With MACE-MPA-0 (machine-learned potential), we obtain for Au₈Mo [I4/mmm, no. 139] (remark: doubtful: it relaxed to a cell whose proportions differ from the given one's by over 8%) a cell volume V (Z = 2) of 320.8 Å³ and a volume per atom of 17.82 Å³.
Calculations on C₆H₁₈Si₂S [C2/c, no. 15] with r²SCAN+rVV10 yield a cell volume V of 1070 Å³, a number of formula units Z of 4 and a volume per atom of 9.907 Å³.
With SCAN+rVV10, we obtain for ω-Mo a cell volume V of 47.48 Å³ and a number of atoms in the cell of 3.
With PBE+D3(BJ), we obtain for Bi₂S₃Sb₂Te₃ [Cm, no. 8] a cell volume V of 579.4 Å³, a number of atoms in the cell of 20 and a volume per atom of 28.97 Å³.
Calculations on CoMn₄PdV₆ [I4/mmm, no. 139] with DFT (PBEsol) yield a cell volume V of 286.0 Å³ and a number of formula units Z of 2.
With DFT (PBEsol), we obtain for Bi₂GaIn [R3m, no. 160] a cell volume V (hexagonal axes) of 1671 Å³ and a number of formula units Z of 12.
With r²SCAN+rVV10, we obtain for K₂Se₄W [Pnma, no. 62] a cell volume V of 862.7 Å³, a number of formula units Z of 4 and a volume per atom of 30.81 Å³.
Calculations on Au2TiIn [Fm-3m] with r2SCAN meta-GGA yield a cell volume V (16 atoms) of 289.3 Å³.
With r2SCAN meta-GGA, we obtain for Cl₅STaTl₂ [I4mm, no. 107] a cell volume V of 490.9 Å³ and a number of atoms in the cell of 18.
Calculations on B2 AgZn with CHGNet 0.3.0 (machine-learned potential) yield a cell volume V of 32.29 Å³ and a number of formula units Z of 1.
Calculations on LaOsRuSi₂ [Cmme, no. 67] with r2SCAN meta-GGA yield a cell volume V (Z = 4) of 358.4 Å³ and a volume per atom of 17.92 Å³.
Calculations on F₁₂K₂OZr₃ [R-3m, no. 166] with r2SCAN meta-GGA yield a cell volume V (hexagonal axes) of 1473 Å³ and a number of atoms in the cell of 108.
With rVV10, we obtain for SnAt2 [R-3m] a cell volume V (hexagonal axes) of 788.8 Å³ and a number of formula units Z of 6.
Calculations on Ga₁₂Ho₄Ni [Im-3m, no. 229] with DFT (PBE) yield a cell volume V of 629.7 Å³ and a number of formula units Z of 2.
With DFT-LDA, we obtain for HfFeNiSi2 [Cccm] a cell volume V (20 atoms) of 257.8 Å³ and a volume per atom of 12.89 Å³.
With r2SCAN meta-GGA, we obtain for Br₄FeK [P4/mmm, no. 123] a cell volume V of 211.8 Å³, a number of atoms in the cell of 6 and a volume per atom of 35.31 Å³.
With DFT (PBEsol), we obtain for LuO₄S₃Y₃ [Amm2, no. 38] a cell volume V of 356.7 Å³ and a number of formula units Z of 2.
Calculations on SeTa [R-3m, no. 166] with r²SCAN+rVV10 yield a cell volume V (hexagonal axes, 12 atoms) of 252.1 Å³.
Calculations on NdS₃Sm [Pnma, no. 62] with HSE06 hybrid DFT yield a cell volume V (Z = 4) of 464.6 Å³.
With DFT (PBE), we obtain for Cs2Zn3N2Te [P6/mmm] a cell volume V of 250.9 Å³ and a number of formula units Z of 1.
Calculations on SrAgO2 [P4/mmm] with HSEsol yield a cell volume V (Z = 1) of 57.26 Å³.
With PET-OMat-S (machine-learned potential), we obtain for Co₅Pd₂ [C2/m, no. 12] a cell volume V (Z = 2) of 171.9 Å³.
With PBE+D3(BJ), we obtain for GeSSe [P3m1] a cell volume V (Z = 1) of 62.05 Å³ and a volume per atom of 20.68 Å³.
Calculations on BeHf₂Si [Amm2, no. 38] with DFT (PBEsol) yield a cell volume V (Z = 2) of 127.8 Å³.